r2SCAN with spin–orbit coupling gives C5H9LiO2 (P2_1/c, #14) a r2SCAN gap with the coupling of 5.72 eV.
r2SCAN with spin–orbit coupling predicts that NH4B5O6(OH)4·2H2O (Aea2) has a r2SCAN gap with the coupling of 6.34 eV.
r2SCAN with spin–orbit coupling predicts that ordered Na0.6Li0.4I0.6Br0.4 (I4/mmm, #139) has a r2SCAN gap with the coupling of 4.10 eV.
r2SCAN with spin–orbit coupling gives SrZnHf2N4 (Cmcm) a r2SCAN gap with the coupling of 0.99 eV.
r2SCAN with spin–orbit coupling predicts that cubic KSbO3 has a r2SCAN gap with the coupling of 2.82 eV.
r2SCAN with spin–orbit coupling gives Ag2GeTe3 (Cc, #9) a r2SCAN gap with the coupling of 0.00 eV. In the lab, Ag2GeTe3 (phase not stated) shows a band gap of 0.25 eV (existence of the compound disputed).
r2SCAN with spin–orbit coupling predicts that ordered Hg0.5Cd0.5Te (P-4m2, #115) has a r2SCAN gap with the coupling of 0.09 eV.
r2SCAN with spin–orbit coupling gives AcGaTiO5 (C2/c, #15) a r2SCAN gap with the coupling of 3.28 eV.
r2SCAN with spin–orbit coupling predicts that Cs3TcN3 (C2/m, #12) has a r2SCAN gap with the coupling of 1.10 eV.
r2SCAN with spin–orbit coupling predicts that MgCdTe2 (P3m1) has a r2SCAN gap with the coupling of 1.64 eV.
r2SCAN with spin–orbit coupling predicts that La2O3 (R-3) has a r2SCAN gap with the coupling of 4.03 eV. Experiment gives La2O3 (P-3m1) a band gap of 6.0 eV.
r2SCAN with spin–orbit coupling predicts that Se (C2/m, #12) has a r2SCAN gap with the coupling of 0.53 eV. In the lab, Se (grey selenium) shows a band gap of 1.8 eV (300 K).